Simulation summary

BaPdSi4 in C2/m by r2SCAN => elastic stiffness C46 7.3 GPa
NiCrBaAs<sub>2</sub> in I-4m2 by r2SCAN => elastic stiffness C11 130 GPa, elastic stiffness C12 27.2 GPa, elastic stiffness C13 44.4 GPa, elastic stiffness C33 96.2 GPa, elastic stiffness C44 38.8 GPa, elastic stiffness C66 47.1 GPa
Rb2AgSbS4 in P21/c by r2SCAN+rVV10 => elastic stiffness C46 1.3 GPa
Al<sub>5</sub>CuTi<sub>6</sub> in Cmmm by r2SCAN => elastic stiffness C44 111 GPa, elastic stiffness C55 111 GPa, elastic stiffness C66 101 GPa
ZnAu<sub>2</sub>Ba<sub>5</sub> in I4/mcm by r2SCAN => elastic stiffness C11 26.9 GPa, elastic stiffness C12 17.8 GPa, elastic stiffness C13 16.2 GPa, elastic stiffness C33 26.0 GPa, elastic stiffness C44 5.9 GPa, elastic stiffness C66 7.5 GPa
ZrHf<sub>2</sub>Ge in Cmcm by r2SCAN => elastic stiffness C11 196 GPa, elastic stiffness C12 67.7 GPa, elastic stiffness C13 99.1 GPa, elastic stiffness C22 223 GPa, elastic stiffness C23 77.9 GPa, elastic stiffness C33 215 GPa
Ga<sub>2</sub>ZnAu<sub>2</sub>Y in P-3m1 by r2SCAN => elastic stiffness C11 172 GPa, elastic stiffness C12 110 GPa, elastic stiffness C13 66.6 GPa, elastic stiffness C33 118 GPa, elastic stiffness C44 10.7 GPa, elastic stiffness C14 4.2 GPa
SnInHf<sub>4</sub> in Cmmm by r2SCAN (remark: elastically unstable) => elastic stiffness C44 99.9 GPa, elastic stiffness C55 -17.2 GPa, elastic stiffness C66 98.8 GPa
PdSrF<sub>6</sub> in R-3 by r2SCAN => elastic stiffness C15 11.7 GPa
Na2ZnSiO4 in Pc by r2SCAN => elastic stiffness C11 132 GPa, elastic stiffness C12 39.4 GPa, elastic stiffness C13 70.2 GPa, elastic stiffness C22 125 GPa, elastic stiffness C23 84.3 GPa, elastic stiffness C33 132 GPa
YMg14Ti in Pm by r2SCAN => elastic stiffness C11 76.6 GPa, elastic stiffness C12 27.6 GPa, elastic stiffness C13 21.7 GPa, elastic stiffness C22 84.3 GPa, elastic stiffness C23 18.3 GPa, elastic stiffness C33 73.1 GPa
PtPd<sub>3</sub>B in Immm by r2SCAN => elastic stiffness C11 280 GPa, elastic stiffness C12 171 GPa, elastic stiffness C13 155 GPa, elastic stiffness C22 213 GPa, elastic stiffness C23 171 GPa, elastic stiffness C33 235 GPa